Simulation summary

Calculations on ordered W₀.₇₅Mo₀.₂₅Te₁.₅Se₀.₅ (P6̄m2, No. 187) (600 K) with r2SCAN+rVV10 yield a median heat-carrier speed in the most thermally conductive direction of 1.9 km s⁻¹ and a median lifetime of phonons carrying heat along the best-conducting direction of 23 ps.